First-principles data

* SrGaSiH (space group P3m1): LAK unit-cell volume 77.54 Å³, number of formula units Z 1, volume per atom 19.39 Å³
* Ga3Al5Sb3As5 (space group Cm): PET-OMat-S+D3(BJ) (machine-learned potential) unit cell volume (32 atoms) 803.0 Å³
* monoclinic CuO: rev-vdW-DF2 cell volume 87.92 Å³, number of atoms in the cell 8
* Tl3PbCu2F9 (space group C2/m): r²SCAN cell volume 975.0 Å³, number of formula units Z 4